DFT results

According to SevenNet-l3i5 (machine-learned potential), Nb2Te [C2/m] has a unit-cell volume (Z = 8) of 513.3 Å³ and a volume per atom of 21.39 Å³.